First-principles data

Calculations on CaAuCuGe2 (I-4m2) with r2SCAN+rVV10 yield a conventional cell volume (Z = 2) of 186.0 Å³.
With r2SCAN+rVV10, we obtain for In4SeS5 (P3m1) a conventional cell volume of 245.6 Å³, a number of atoms in the cell of 10 and a volume per atom of 24.56 Å³.
With r2SCAN meta-GGA, we obtain for Bi5Fe2O12 (C2/m) a conventional cell volume (38 atoms) of 520.2 Å³.
With DFT-LDA, we obtain for GeSb2Te4 (GST124) (R3m) a conventional cell volume (hexagonal axes, 21 atoms) of 625.2 Å³ and a volume per atom of 29.77 Å³.